DFT results

crystal & space group & case & expt. & theory & remark & result \\
\hline
K$_{2}$RbLaI$_{6}$ & #146 & - & - & SevenNet-l3i5 (machine-learned potential) & - & enthalpy of formation -1.64 eV per atom \\
zinc tantalate & #136 & V$_\text{Ta}$ defect, defect formation energy minimized over growth conditions & - & r²SCAN with HSE06 band edges & - & formation energy in the -5 charge state with the Fermi level at the valence band maximum 15.02 eV \\
Y$_{2}$Pt$_{3}$Al$_{5}$ & #36 & - & - & DFT-r2SCAN & - & ρλ along the worst axis 77.6 ×10⁻¹⁶ Ω m² \\
Mg$_{4}$Ir$_{2}$In$_{5}$ & #10 & - & - & DFT-r2SCAN & - & cell volume per atom 20.8 Å³/atom \\
Ti$_{8}$PdCu$_{3}$ & #123 & - & - & DFT-r2SCAN & - & N_3d(E$_{F}$) of Ti in states/(eV·Ti atom) 0.38; N_4d(E$_{F}$) of Pd in states/(eV·Pd atom) 0.18; N_3d(E$_{F}$) of Cu in states/(eV·Cu atom) 0.053 \\
Pt$_{8}$B$_{2}$P & #12 & - & - & DFT-r2SCAN & - & CIELAB lightness L* 79; a* -1; CIELAB yellow-blue coordinate b* 0.00; CIELAB chroma C* 1 \\
La2Sb & I4/mmm & - & density 6.87 g/cm³ (298 K, X-ray density) & DFT-r2SCAN & - & calculated density 6.70 g/cm³; decomposition energy (negative if stable) -33 meV/atom; crystal binding energy relative to isolated atoms 4.55 eV per atom; total density of states (TDOS) at E$_{F}$ 0.89 per eV per atom \\
Ni$_{8}$Pt$_{6}$Zn & #2 & - & - & DFT-r2SCAN & - & cell volume per atom 12.8 Å³/atom \\
CsMnInCl$_{6}$ & #149 & - & - & r²SCAN+U+rVV10 & - & Curie–Weiss temperature -1.5 K \\
V$_{12}$Al$_{3}$C$_{8}$ & #193 & - & - & DFT-r2SCAN & - & bulk modulus B 212 GPa \\
Pnma SrSnO3(001) on Cmc21 BaZnF4(010) & - & - & - & r²SCAN+rVV10 & - & interfacial work of separation 1.04 J/m²; shortest interfacial contact distance 2.41 Å; dipole potential step across the interface 0.11 eV \\
CoS2 & Pa-3 & (100) surface & - & DFT-r2SCAN & - & surface formation energy 0.52 J/m² \\
Ba$_{2}$ZnTeO$_{6}$ & #166 & - & - & DFT-r2SCAN & - & energy above the convex hull 0.0 meV/atom; crystal binding energy relative to isolated atoms 4.69 eV per atom; calculated density 6.63 g/cm³; formation energy with SOC -2.200 eV per atom \\
ordered Mg$_{0.2}$Zn$_{0.8}$S & #156 & Zn$_\text{S}$ defect, 1b position, fractional coordinates 1/3, 2/3, 0.82 & - & r²SCAN with HSE06 band edges & - & zero-phonon line (ZPL) for electron capture at q = +2 1.77 eV; d$_{FC}$ (electron capture, initial charge state +2) 0.76 eV; mean phonon energy E$_{ph}$ for capture of an electron by the +2 charge state 25 meV; Huang–Rhys factor (lower bound) for electron capture in the +2 charge state 30.1; classical energy barrier to non-radiative electron capture by the defect in charge state +2 0.33 eV; vertical emission energy for radiative electron capture by the +2 state 1.00 eV \\
Nb$_{5}$Ga$_{3}$(210) surface & #140 & - & - & DFT-r2SCAN & - & workfunction 4.25 eV \\
hexagonal dilithium peroxide & #194 & -1% uniaxial strain parallel to [11$\bar{2}$0] & - & PET-OMAD-S+D3(BJ) (machine-learned potential) & - & direction-averaged lattice contribution to the thermal conductivity at 300 K 8.852 W/m·K; κ$_{ph}$(300 K) perpendicular to the c axis 9.486 W/m·K; lattice thermal conductivity κ$_{L}$ along c at 300 K 7.585 W/m·K; orientation-averaged phonon thermal conductivity at 300 K for isotopically pure material 8.955 W/m·K \\
magnesium monoxide & #225 & Li$_\text{Mg}$–Li$_\text{Mg}$ complex & - & DFT-r2SCAN & - & pair binding energy for Li$_\text{Mg}$′ + Li$_\text{Mg}$′ → (Li$_\text{Mg}$-Li$_\text{Mg}$)′′ (isolated defects minus complex) -0.49 eV \\
huntite-type YSc$_{3}$(BO$_{3}$)$_{4}$ & - & negative charge carriers (e⁻) & - & r²SCAN + SOC & The electrons are so heavy that they may hop rather than move in bands, which the calculation assumes & thermoelectric power at 900 K and a carrier density of 1e+18 cm⁻³ -844 μV/K; thermoelectric power at 900 K and a carrier density of 1e+19 cm⁻³ -645 μV/K; thermoelectric power at 900 K and a carrier density of 1e+20 cm⁻³ -447 μV/K; thermoelectric power at 900 K and a carrier density of 1e+21 cm⁻³ -246 μV/K \\
YSc$_{4}$In$_{15}$ & #123 & - & - & DFT-r2SCAN & - & bare conduction-electron plasma energy E$_{p}$ 5.68 eV; energy of the lowest-lying plasmon 12.19 eV; plasmonic quality factor −ε$_{1}$/ε$_{2}$ at 633 nm 0.59; solar-weighted absorptance of an optically thick sample 31 %; daylight transmission at 10 nm thickness 18 %; width of the hyperbolic frequency range 0.00 eV \\
Zn$_4$CsP$_2$As & P4/mmm, tetragonal & - & - & DFT-HSE06 & - & enthalpy of formation -0.39 eV per atom \\
La$_{7}$Y$_{5}$Nb$_{4}$O$_{28}$ & #6 & - & - & DFT-r2SCAN & - & conduction-band effective mass 1.80 m0 \\
Sn2AsTe & R-3m & - & - & WC & - & density of electronic states g(E) within roughly 0.2 eV on either side of the Fermi level 0.600 states/eV per atom; average electron speed at the Fermi level 6.958 10⁵ m/s \\
SrCa$_{2}$O$_{3}$ & #71 & - & - & r²SCAN+D4 & - & min. optical phonon freq. at Γ (imag. as negative) -192.8 cm⁻¹; mean clamped-ion dielectric constant 3.529; n$_{avg}$ (long-wavelength limit, mean over directions) 1.879 \\
CaIn$_{2}$CrF$_{6}$ & #59 & - & - & r²SCAN+U & - & mean Bader atomic volume of calcium 11.7 Å3; mean Bader atomic volume of indium 27.7 Å3; mean Bader atomic volume of chromium 11.2 Å3; mean Bader atomic volume of fluorine 14.8 Å3 \\